Calculated properties

InGaAs2(001)–Rh2Ge interface by r2SCAN with HSE06 band edges (remark: this method failed a lab check: a barrier's change between two contacts on one III–V crystal; this method failed a lab check: a barrier's change between two nitrides or other such compounds on Si or Ge) -> Schottky barrier Φ_n 0.06 eV, Schottky barrier Φ_p 0.46 eV
ZrCr2 on Ge(111) by r2SCAN with HSE06 band edges (remark: this method failed its lab check) -> Schottky barrier Φ_n 0.42 eV, Schottky barrier Φ_p 0.23 eV
InP(110)–HfSi2 interface by r2SCAN with HSE06 band edges (remark: this method failed a lab check: a barrier's change between two contacts on one III–V crystal; this method failed a lab check: a barrier's change between two nitrides or other such compounds on Si or Ge) -> Schottky barrier Φ_n 0.41 eV, Schottky barrier Φ_p 0.93 eV
WC-type MoP(10-10)/orthorhombic CaSc2O4(001) Schottky contact by r2SCAN+rVV10 with HSE06 band edges (remark: this method failed a lab check: a barrier's change between two metals on one substrate) -> Schottky barrier Φ_n 1.74 eV, Schottky barrier Φ_p 3.45 eV
fcc Pt(111)/layered antiperovskite Na4OI2(001) Schottky contact by r2SCAN+rVV10 with HSE06 band edges (remark: this method failed a lab check: a barrier's change between two metals on one substrate) -> Schottky barrier Φ_n 2.20 eV, Schottky barrier Φ_p 1.52 eV
6H-SiC(000-1)–Nb3Pt interface by r2SCAN with HSE06 band edges (remark: this method failed its lab check) -> Schottky barrier Φ_n 0.89 eV, Schottky barrier Φ_p 2.02 eV
monolayer ZrSe2 on TaS2 by r2SCAN+rVV10 with HSE06 band edges (remark: this method failed a lab check: a barrier's change between two contacts, against spectra) -> Schottky barrier Φ_n 0.985 eV, Schottky barrier Φ_p 0.057 eV
ML α-In2Se3 (octahedral In down)/Mo(110) by r2SCAN+rVV10 with HSE06 band edges (remark: the sheet didn't stay whole; this method failed a lab check: a barrier's change between two contacts, against spectra) -> Schottky barrier Φ_n 0.168 eV, Schottky barrier Φ_p 1.37 eV